DFT results

Formula & Space group & System & Functional & Remark & Defect formation energy E^f for a mid-gap Fermi level [eV] \\
\hline
orthorhombic Y2TiO5 & Pnma & point defect N_O, 4c site (0.27, 0.25, 0.38), most favorable growth conditions for this defect & r2SCAN with HSE06 band edges & further charges may be stable & 1.67 \\
Na2Li(NH2)3 & P42/m & Mg on Na's site, site 2f at 0.5 0.5 0.25, in equilibrium with the phases into which the crystal would decompose & r2SCAN with HSE06 band edges & - & -0.69 \\
CdZn3Te4 & P-43m & point defect Zn_i, at the chemical potential limit most favorable to the defect & r2SCAN+rVV10 with HSE06 band edges & - & 2.06 \\
BiIrS & P213 & F on S's site, in the growth that favours it most & r2SCAN with HSE06 band edges & - & 2.12 \\
Cs2RbInP2 & Ibam & point defect O_P, at the chemical potential limit most favorable to the defect & r2SCAN+rVV10 with HSE06 band edges & further charges may be stable & 1.56 \\
CaAl2Si2-type BaMg2As2 & P-3m1 & interstitial Mg, in the growth that favours it most & r2SCAN+rVV10 with HSE06 band edges & further charges may be stable & 0.37 \\
orthorhombic barium disilicide & - & point defect Ge_Si, 4c site (0.41, 0.25, 0.59), most favorable growth conditions for this defect & r2SCAN with HSE06 band edges & - & 0.06 \\
β-indium(III) sulfide & - & point defect P_S, Wyckoff position 16h (0, 0.02, 0.41), at the chemical potential limit most favourable to the defect & r2SCAN with HSE06 band edges & - & 1.27 \\
Zn2SeS & P3m1 & point defect Va_Zn, Wyckoff position 1a at (0, 0, 0), chemical potentials most favourable to the defect & r2SCAN with HSE06 band edges & - & 0.90 \\
rock salt calcium sulfide & Fm-3m & point defect Va_S, at the chemical potential limit most favorable to the defect & r2SCAN with HSE06 band edges & further charges may be stable & -0.63 \\
Ag2Cd3P10 & R3m & point defect C_P, Wyckoff position 3a at (0, 0, 0.53), chemical potentials most favourable to the defect & r2SCAN with HSE06 band edges & - & 1.82 \\
SnTe & Pnma & Li on Sn's site, in the growth that favours it most & r2SCAN+rVV10 with HSE06 band edges & - & 0.37 \\
NdMoO4Br & P-1 & point defect Va_O, 2i site, fractional coordinates 0.18, 0.51, 0.46, growth regime where this defect forms most readily & r2SCAN with HSE06 band edges & - & 1.84 \\
RbAgSe4 & P212121 & P on Se's site, site 4a at 0.14 0.36 0.82, in the growth that favours it most & r2SCAN+rVV10 with HSE06 band edges & - & 1.53 \\
DyBi2O4I & P4/mmm & point defect Va_Bi, at the chemical potential limit most favorable to the defect & r2SCAN with HSE06 band edges & further charges may be stable & 2.80 \\
chernovite-(Y) (yttrium arsenate) & - & point defect Si_As, at the chemical potential limit most favorable to the defect & r2SCAN with HSE06 band edges & further charges may be stable & 0.06 \\
TiSi2O6 & C2/c & point defect P_Si, at the chemical potential limit most favorable to the defect & r2SCAN with HSE06 band edges & - & -1.22 \\
BiInS3 & P2_1/m & point defect N_S, 2e position (0.75, 0.25, 0.48), grown under conditions most conducive to this defect & r2SCAN+rVV10 with HSE06 band edges & - & 2.85 \\
alpha-strontium cyanamide & - & point defect Mn_Sr, at the chemical potential limit most favorable to the defect & r2SCAN with HSE06 band edges & further charges may be stable & 1.64 \\
BaCaZnP2 & Cmc2_1 & point defect La_Ca, at the chemical potential limit most favorable to the defect & r2SCAN+rVV10 with HSE06 band edges & - & 0.16 \\
RbLuO2 & R-3m & point defect Va_O, at the chemical potential limit most favorable to the defect & r2SCAN with HSE06 band edges & further charges may be stable & 1.38 \\
Al4SiO8 & C2/m & point defect Va_O, 4i site, fractional coordinates 0.36, 0, 0.54, growth regime where this defect forms most readily & r2SCAN with HSE06 band edges & further charges may be stable & 2.13 \\
Zn2BeO3 & Imm2 & point defect Li_Be, at the chemical potential limit most favorable to the defect & r2SCAN with HSE06 band edges & further charges may be stable & 0.23 \\
zircon scandium vanadate & - & point defect Cl_O, at the chemical potential limit most favorable to the defect & r2SCAN with HSE06 band edges & further charges may be stable & 1.46 \\
yavapaiite-type BaHf(PO4)2 & - & point defect H_i, at the chemical potential limit most favorable to the defect & r2SCAN with HSE06 band edges & further charges may be stable & 1.25 \\
Ba2LaTaO6 & P21/c & Ho on La's site, in the growth that favours it most & r2SCAN with HSE06 band edges & further charges may be stable & 0.36 \\
black zinc diphosphide & - & point defect H_i, at the chemical potential limit most favorable to the defect & r2SCAN with HSE06 band edges & - & 1.75 \\
silver(III) oxide & Fdd2 & point defect Li_i, reservoirs: phases into which the host would decompose & r2SCAN with HSE06 band edges & - & 0.14 \\
Ag2ZnSiTe4 & I-4 & point defect Va_Ag, Wyckoff position 2a at (0, 0, 0), chemical potentials most favourable to the defect & r2SCAN+rVV10 with HSE06 band edges & - & -0.21 \\
AgCuS & Pnma & Co on Cu's site, in the growth that favours it most & r2SCAN with HSE06 band edges & - & 1.17 \\
1T-SnSe2 & P-3m1 & F on Se's site, in the growth that favours it most & r2SCAN+rVV10 with HSE06 band edges & further charges may be stable & 0.28 \\
Ag2SiO3 & P212121 & interstitial H, in equilibrium with the phases into which the crystal would decompose & r2SCAN with HSE06 band edges & - & 0.99 \\